Simulation summary

r2SCAN+rVV10 run on cubic KNa2SbSe3 in P2_13 finished: total magnetic moment = 0.00 μB per formula unit
DFT (PBE) run on orthorhombic SrMgMn2O5 in Pmmm (remark: not the ground state) finished: magnetic moment = 6.82 μB per formula unit
r2SCAN+rVV10 run on cubic Na2BaPb in Fm-3m finished: total spin moment per formula unit = 0.00 μB
r2SCAN meta-GGA run on tetragonal Be2SeS in P-4m2 finished: net magnetic moment = 0.00 μB/formula unit
r2SCAN meta-GGA run on trigonal Sn12As2P7 in P3m1 finished: total magnetic moment per formula unit = 0.00 μB
r2SCAN meta-GGA run on orthorhombic La2Au in Pnma finished: net moment per formula unit = 0.00 μB
r2SCAN meta-GGA run on Gd2Au2GaBi in P-6m2 (remark: another spin order may be lower) finished: magnetic moment = 15.01 μB/formula unit
HSE06 hybrid DFT run on tetragonal TaNb2O6 in P4_2/mnm finished: total spin moment per formula unit = 1.00 μB
r2SCAN meta-GGA run on cubic Zr7S8 in Fm-3m finished: total spin moment = 0.00 μB/formula unit
r2SCAN+rVV10 run on Ca4Bi2O in I4/mmm finished: total moment μ_tot = 0.00 μB per formula unit
r2SCAN meta-GGA run on orthorhombic KLiO in Cmce finished: total spin moment per formula unit = 0.00 μB
HSE06 hybrid DFT run on tetragonal CsLu(CO3)2 in I-4m2 finished: net moment = 0.00 μB/formula unit
r2SCAN meta-GGA run on monoclinic KSb3O5 in P2_1/c finished: total magnetic moment per formula unit = 0.00 μB
HSE06 hybrid DFT run on tetragonal CsTl4Al5HfGe4O20 in P-4 finished: total spin moment = 0.00 μB per formula unit
DFT (PBE) run on Ti2Ni21C6 in Fm-3m finished: total spin moment = 0.00 μB per formula unit
DFT (PBEsol) run on rhombohedral AuFeO2 in R-3m (remark: doubtful: it relaxed to a cell whose proportions differ from the given one's by over 8%; other calculations of this phase find no net moment) finished: total moment μ_tot = 1.05 μB per formula unit
r2SCAN+rVV10 run on BaSbBr in P21/m finished: net moment per formula unit = 0.00 μB
r2SCAN+rVV10 run on scheelite-type NaTcO4 finished: magnetic moment = 0.00 μB per formula unit
MS2 run on cubic CeRh3 in Pm-3m finished: total spin moment = 0.00 μB per formula unit
r2SCAN meta-GGA run on tetragonal SrMg2Rh2 in I4/mmm finished: total magnetic moment per formula unit = 0.00 Bohr magnetons
HSE06 hybrid DFT run on orthorhombic CsNbWTe4 in Pbcm finished: total moment μ_tot = 0.00 μB per formula unit
r2SCAN meta-GGA run on SrMgTiO4 in Pnma finished: total spin moment per formula unit = 0.00 μB
r2SCAN meta-GGA run on tetragonal TiTaCu2 in P4/nmm finished: total moment μ_tot = 0.00 μB per formula unit
r2SCAN+rVV10 run on monoclinic KLaSiSe4 in P2_1 finished: total magnetic moment per formula unit = 0.00 μB